First-principles data

Cs2MnO3 in P21/m
functional: r²SCAN+U
net moment: 0.00 μB/formula unit

CaCuF₄ in I4₁/a
functional: r2SCAN
magnetic moment: 0.00 μB per formula unit